Calculated properties

Crystal, Space group, Theory, Result
Re3Al, #225, GGA-PBEsol, unit cell volume 228.9 Å³; number of formula units Z 4
PtSn2S6, #12, rVV10, unit cell volume (18 atoms) 397.7 Å³